With rev-vdW-DF2, we obtain for orthorhombic C6H3I3 [P2_12_12_1, No. 19] a cell volume V (Z = 4) of 900.7 Å³.
Calculations on Ca2Nb2O7 [Cc] with HSE yield a cell volume V (Z = 4) of 567.2 Å³.